With r2SCAN+rVV10, we obtain for InPd$_{3}$Sb$_{4}$Sr$_{2}$ [P-4m2] a wavelength of the dip in reflectivity of 520 nm and a reflectance R(λ$_{dip}$) of 39 %.

Calculations on LaTe$_{5}$Y$_{4}$ [Immm] with r2SCAN+rVV10 yield a wavelength of the dip in reflectivity of 470 nm and a reflectance R(λ$_{dip}$) of 9 %.

Calculations on Se$_{2}$TeZr [P2$_{1}$/m] with r2SCAN+rVV10 yield a wavelength of the dip in reflectivity of 460 nm and a reflectance R(λ$_{dip}$) of 37 %.

With DFT (r2SCAN), we obtain for Ba2In6Sn3 [P-62m] a wavelength of the dip in reflectivity of 630 nm and a reflectance R(λ$_{dip}$) of 61 %.

With DFT (r2SCAN), we obtain for Al$_{4}$NiPtSr$_{2}$ [Amm2] a wavelength of the dip in reflectivity of 460 nm and a reflectance R(λ$_{dip}$) of 40 %.

Calculations on C$_{3}$NSc$_{8}$Se$_{3}$ [R-3m] with DFT (r2SCAN) yield a wavelength of the dip in reflectivity of 410 nm and a reflectance R(λ$_{dip}$) of 31 %.

With DFT (r2SCAN), we obtain for MgRuZn$_{2}$ [P4/mmm] a wavelength of the dip in reflectivity of 510 nm and a reflectance R(λ$_{dip}$) of 38 %.

Calculations on TaAgAu [P4/nmm] with DFT (r2SCAN) yield a wavelength of the dip in reflectivity of 560 nm and a reflectance R(λ$_{dip}$) of 59 %.